Simulation summary

At the r²SCAN+rVV10 level, C3H9AlO9 (R-3) shows an energy above hull (E_hull) of 66 meV atom⁻¹, a cohesive energy (E_coh) of 4.61 eV/atom and a density of 1.65 g/cm3.
According to r²SCAN+rVV10, BiBa3P (Pnma) has an energy above hull (E_hull) of 0.0 meV atom⁻¹, a cohesive energy (E_coh) of 3.78 eV/atom, a density of 5.01 g/cm3 and a formation energy E_f calculated with spin–orbit coupling (SOC) of -1.217 eV/atom.
According to r²SCAN+U+rVV10, tolbachite (copper(II) chloride) has an energy above hull (E_hull) of 0.0 meV atom⁻¹ and a density of 3.52 g/cm3. Experiment gives it a density of 3.39 g/cm³ (293 to 298 K).
At the r²SCAN+rVV10 level, ZnLi2Se2 (P3m1) shows an energy above hull (E_hull) of 35 meV atom⁻¹, a cohesive energy (E_coh) of 3.21 eV/atom and a density of 4.20 g/cm3.
At the r²SCAN+U level, Co2CeCsF8 (R-3) shows an energy above hull (E_hull) of 135 meV atom⁻¹ and a density of 4.33 g/cm3.
At the r²SCAN+U level, SrLaTi2O6 (Pc) shows an energy above hull (E_hull) of 4 meV atom⁻¹ and a density of 5.68 g/cm3.
According to DFT-r2SCAN, Lu3Y5O12 (P1) has an energy above hull (E_hull) of 2 meV atom⁻¹, a cohesive energy (E_coh) of 7.25 eV/atom and a density of 6.64 g/cm3.
At the DFT-r2SCAN level, BaPdO3 (C2/m) shows an energy above hull (E_hull) of 26 meV atom⁻¹, a cohesive energy (E_coh) of 4.57 eV/atom and a density of 6.79 g/cm3.
At the r²SCAN+rVV10 level, CsCmS2 (R-3m) shows an energy above hull (E_hull) of 0.0 meV atom⁻¹, a cohesive energy (E_coh) of 4.83 eV/atom, a density of 6.16 g/cm3, a total magnetic moment of 0.00 μB per formula unit and a formation energy E_f calculated with spin–orbit coupling (SOC) of -2.044 eV/atom.
At the r²SCAN+rVV10 level, CuYSrTeSe2 (Cmcm) shows an energy above hull (E_hull) of 31 meV atom⁻¹, a cohesive energy (E_coh) of 4.71 eV/atom, a density of 5.48 g/cm3 and a formation energy E_f calculated with spin–orbit coupling (SOC) of -1.652 eV/atom.
At the DFT-r2SCAN level, sodium trisilicate (P2_1/c) shows an energy above hull (E_hull) of 18 meV atom⁻¹, a cohesive energy (E_coh) of 5.79 eV/atom and a density of 2.49 g/cm3.
According to r²SCAN+rVV10, ZrMnBa2Se5 (Cmc2_1) has an energy above hull (E_hull) of 27 meV atom⁻¹, a cohesive energy (E_coh) of 4.86 eV/atom and a density of 5.36 g/cm3.
At the r²SCAN+rVV10 level, C28H16N4O2S2 (P-1) shows an energy above hull (E_hull) of 319 meV atom⁻¹, a cohesive energy (E_coh) of 5.40 eV/atom and a density of 1.54 g/cm3.
At the DFT-r2SCAN level, InLa2Si (Amm2) shows an energy above hull (E_hull) of 29 meV atom⁻¹, a cohesive energy (E_coh) of 4.44 eV/atom and a density of 5.97 g/cm3.
According to r²SCAN+rVV10, K3Na2SiP3 (Cmce) has an energy above hull (E_hull) of 0.0 meV atom⁻¹, a cohesive energy (E_coh) of 2.84 eV/atom and a density of 2.08 g/cm3.
According to r²SCAN+rVV10, KCsGeBr4 (I4mm) has an energy above hull (E_hull) of 50 meV atom⁻¹, a cohesive energy (E_coh) of 3.07 eV/atom and a density of 3.70 g/cm3.